First-principles data

Within r2SCAN+rVV10, Rh₂Ba₈N in C2/m is found to have a Ba 5p orbital occupancy per atom of 6.0, a Ba 5p-band center vs. EF (occupied states) of -14.10 eV, a Rh 4d orbital occupancy per atom of 9.1, a Rh 4d-band center vs. EF (occupied states) of -1.81 eV, a N 2p orbital occupancy per atom of 4.7 and a N 2p-band center vs. EF (occupied states) of -2.02 eV.
IrYb₆O₁₂ in R-3 was studied in DFT (r2SCAN), where its O 2p orbital occupancy per atom equals 4.9 and its band center ε_2p − E_VBM of occupied O states equals -2.82 eV.